Compound	Space group	Method	Remark	Total magnetic moment [μB/formula unit]
BaMn2Sn2	I4/mmm	PBEsol+SOC	-	0.00
WIrGa	F$\bar{4}$3m	PBE	-	0.00
MgNiGeO4	Imma	r2SCAN+U	-	0.00
MnNiSb2S6	C2	rev-vdW-DF2	another spin order may be lower	2.48
Ce$_{2}$Co$_{2}$PbGeH$_{2}$	P4mm	PBEsol	another spin order may be lower	0.52
LuSbO$_{4}$	P2/c	r²SCAN	-	0.00
NaLuTe$_{2}$	Fd$\bar{3}$m	PBE	-	0.00
Sc$_{6}$Ni$_{15}$Si$_{7}$	R3m	r²SCAN	the magnetic order is undecided	0.70
tetragonal potassium copper fluoride	I4/mcm	vdW-DF3-opt2	in its own antiferromagnetic order	0.00
EuPtAl$_{2}$	R3m	HSE12s	another spin order may be lower	7.67
MnTaF$_{7}$	P2$_{1}$/m	PBE+U	another spin order may be lower	5.00
SrPbLaF$_{7}$	Cm	PBEsol	-	0.00